First-principles data

Q: What does r2SCAN+rVV10 give for C4H16Cl4N2O2Pd in P21/c?
A: The EFG Vzz (N) is -2.42 ×10²¹ V/m², the nitrogen electric field gradient (EFG) asymmetry parameter is 0.75, the N quadrupolar coupling constant CQ (absolute value) is 1.19 MHz, the highest nuclear quadrupole resonance frequency of nitrogen is 1.12 MHz, the EFG Vzz (O) is -14.4 ×10²¹ V/m² and the oxygen electric field gradient (EFG) asymmetry parameter is 0.80.

Task: estimate the r2SCAN+U result for BaMn2FeSi2O9 in C2.
Answer: Curie–Weiss temperature -130 K

Task: estimate the DFT (r2SCAN) result for Au1 Ba6 Pt1 in P-31c.
Answer: total magnetic moment per atom 0.1 Bohr magnetons per atom

Q: What does r2SCAN+U shifted to the HSE06 gap give for GdFe3(BO3)4 (gadolinium iron borate) in P3121?
A: The n∞ is 1.94, the clamped-ion dielectric permittivity ε(∞) is 3.75, the index of refraction n for 589 nm light is 1.99, the long-wavelength refractive-index anisotropy is 0.081, the birefringence at 589 nm is 0.090 and the Abbe's number is 23.

Task: estimate the DFT (PBEsol) result for Co1 V2 in I4/mcm.
Answer: c33 402.1 GPa, c44 74.55 GPa, directionally averaged bare plasma frequency 3.224 eV, Drude plasma frequency for light polarized in the basal plane 3.173 eV, ħω_p,c 3.325 eV and directionally averaged resistivity–mean free path product 10.49 10⁻¹⁶ Ω m²

Task: estimate the r2SCAN+rVV10 result for S8 Sb3 Ti1 in R-3m (T/K = 300).
Answer: cubic anharmonicity of the forces at classical thermal amplitudes as a percentage of the harmonic term 17, percentage of the inverse lifetime of heat-carrying phonons due to four-phonon collisions 6 and percentage of lattice thermal conductivity from wave-like tunnelling 5

Task: estimate the DFT (LDA) result for K3NaAg2SbBi in Pm (Pm order with 52% unlike pairs) (remark: doubtful: a label or description may not fit the structure that was computed).
Answer: computed VBM–CBM gap 0.7 eV

Task: estimate the r2SCAN with spin–orbit coupling result for holes in Sr2InGaS5 in Cmc21.
Answer: S (300 K, doping 1e+18 cm⁻³) 599 μV K⁻¹, S (300 K, doping 1e+19 cm⁻³) 403 μV K⁻¹, S (300 K, doping 1e+20 cm⁻³) 220 μV K⁻¹ and S (300 K, doping 1e+21 cm⁻³) 89 μV K⁻¹

Task: estimate the DFT (r2SCAN) result for Ca2H2(CN2) in P-3m1.
Answer: E_f -0.9 eV atom⁻¹

Task: estimate the DFT (PBEsol) result for Au4 Ge1 Sb2 Sn1 in Imma (ordered Imma structure with 62% unlike-atom pairs).
Answer: K0 94 GPa

Q: What does DFT (r2SCAN) give for Ac2 Ir1 K2 O7 in R-3c?
A: The total magnetic moment per atom is 0.0 Bohr magnetons per atom.

Task: estimate the DFT (r2SCAN) result for O5 S1 Zn2 in C2/m.
Answer: r2SCAN band gap before spin-orbit correction 3.96 eV

Task: estimate the hybrid DFT (HSE06) result for an O-on-I antisite defect in TmOI (thulium oxyiodide) in P4/nmm (remark: 4f levels left out).
Answer: (+/-) defect level above the top of the valence band 1.25 eV and (+/-) defect level below the bottom of the conduction band 3.02 eV

Task: estimate the hybrid DFT (HSE06) result for Ca1 Se4 Sr1 in P2/c.
Answer: lowest zone-center optical phonon frequency (negative if imaginary) 30.38 cm-1

Task: estimate the HSE06 with spin–orbit coupling result for the Si1−xSnx (x = 0.125)/Si heterojunction, pseudomorphic on Si0.71875Ge0.28125(001).
Answer: CBM of Si relative to Si0.875Sn0.125 -0.144 eV, VBM of Si0.875Sn0.125 relative to Si 0.347 eV, computed Eg(Si0.875Sn0.125) 0.736 eV and computed Eg(Si) 0.940 eV

Q: What does DFT (PBEsol) give for Mo4 Nb3 Ta4 V1 W4 in Amm2?
A: The average volume per atom is 16 Å³ per atom.